[r²SCAN+rVV10] bcc Cr(100)/cubic PtSn2(110): work of separation W_sep = 2.31 J m⁻², shortest interfacial contact distance = 2.64 Å, V_CPD = -0.80 eV
[r²SCAN+rVV10] Fdd2 Sr3As4(110) on Pnnm FeAs2(101), fit 2: work of separation W_sep = 1.25 J m⁻², shortest interfacial contact distance = 2.38 Å, interface dipole barrier = -1.44 eV